Computed values

## AgMg₂GaS₄ (I4̄2m)
HSE results
calculated min. direct gap: 3.33 eV
bandgap calculated with spin–orbit coupling (SOC): 3.24 eV
ρ: 3.31 g cm⁻³
energy above the lowest-energy combination of other phases: 5 meV/atom

## SrPd2Zn3 (P6/mmm)
r²SCAN results
ρ: 7.50 g cm⁻³
cohesive energy of the solid: 2.96 eV per atom
DOS at E_F: 0.419 per eV per atom

## Pd(NO3)2 (P21/c)
r²SCAN + SOC results
ratio of electrical conductivity to relaxation time along the highest-conductivity axis at 900 K without doping: 0.00031 ×10¹⁸ per Ω m s
undoped σ/τ along the second-best conducting axis at 900 K: 0.00018 ×10¹⁸ per Ω m s
electrical conductivity divided by relaxation time (undoped, third-best conducting axis, 900 K): 2.6e-05 ×10¹⁸ per Ω m s

## In₄SbS₈ (F4̄3m)
r²SCAN+rVV10 results
ρ: 4.45 g cm⁻³
energy above the lowest-energy combination of other phases: 116 meV/atom
cohesive energy of the solid: 3.47 eV per atom
DOS at E_F: 0.12 per eV per atom

## rock-salt ZrB (Fm-3m), no spin
r²SCAN results
formation energy per atom: -0.4 eV per atom

## (C₄H₁₀N₂)(C₆H₆O₂) (P1̄)
r²SCAN+rVV10 results
bandgap pressure coefficient α_P: -102 meV/GPa
calculated band gap volume deformation potential: 1.41 eV
calculated volume deformation potential of the minimum direct band gap: 1.13 eV
bulk modulus −V(∂P/∂V): 13.8 GPa

## CuFe2(PO4)3 (C2/c)
r²SCAN+U results
plasma frequency: 0.76 eV
RMS Fermi velocity: 1.07 ×10⁵ m/s
bulk resistivity × electron mean free path: 98.2 ×10⁻¹⁶ Ω m²
minimum unscreened plasma frequency: 0.53 eV
largest intraband plasma frequency: 0.99 eV
ρ_0λ along the best axis: 63.2 ×10⁻¹⁶ Ω m²

## MgAgAl₂ (Cmcm)
r²SCAN results
single-crystal elastic constant C44: 39.7 GPa
single-crystal elastic constant C55: 52.6 GPa
single-crystal elastic constant C66: 21.1 GPa

## NaLiTa₂S₄ (P3̄m1), biaxial ε_∥ = -0.5%, (0001) plane
HSE results
calculated minimum direct band gap: 2.054 eV
strain-induced change in total energy: 0.627 meV/atom
mean in-plane stress σ_∥ (positive = tensile): -1.229 GPa

## Sc₄NiRh₂Pt (R3̄m)
r²SCAN results
remark: metallic, and in good metals electrons carry most of the heat
bulk modulus divided by modulus of rigidity: 2.96
longitudinal speed of sound: 5.04 km/s
transverse wave speed c_T: 2.43 km/s
v_m: 2.74 km/s
Debye temperature θ_D: 319 K
κ_L,min: 0.85 W m⁻¹ K⁻¹

## InGa (P21/m)
r²SCAN results
principal component of the electric field gradient at the indium site: 3.26 ×10²¹ V/m²
EFG asymmetry (In): 0.84
In quadrupolar coupling constant C_Q (absolute value): 60.8 MHz
highest ν_NQR(In): 9.53 MHz
principal component of the electric field gradient at the gallium site: -2.56 ×10²¹ V/m²
EFG asymmetry (Ga): 0.99

## TaMo₂Te₂Se₄ (P3m1)
r²SCAN+rVV10 results
local magnetic moment on Ta: 0.27 Bohr magnetons

## Mg2GaPN4 (Pmn21), N on Ga's site
HSE results
transition level ε(1+/2+) measured from the VBM: 0.59 eV
transition level ε(1+/2+) measured down from the CBM: 3.46 eV
transition level ε(0/1+) measured from the VBM: 1.13 eV
donor ionization energy (0/1+): 2.92 eV

## Cs₂PdI₂Br₄ (I4/mmm)
r²SCAN+rVV10 results
modulus of rigidity (G): 8.3 GPa
Young's modulus E: 21.5 GPa
transverse contraction ratio: 0.30
ρ: 4.99 g cm⁻³
bulk modulus −V(∂P/∂V): 18.2 GPa
A_U: 4.1

## AgBi2RhO6 (R3)
r²SCAN + SOC results
remark: The undoped crystal's own electrons and holes change the coefficient by 10 μV/K or more up to 10¹⁹ per cm³ at 300 K, up to 10²⁰ at 600 K and up to 10²¹ at 900 K, and the second set's often at heavier doping and lower temperature too. Those values, of which some even have their sign reversed, hang on the gap, and on giving electrons and holes the same relaxation time. r2SCAN usually makes a gap too narrow. HSE06 gives these bands a gap of 0.86 eV
intrinsic σ/τ at 300 K: 0.064 ×10¹⁸ per Ω m s
intrinsic σ/τ at 600 K: 1.6 ×10¹⁸ per Ω m s
intrinsic σ/τ at 900 K: 5.5 ×10¹⁸ per Ω m s

## CuMg₂NiO₄ (Imma)
HSE results
calculated band gap: 3.1 eV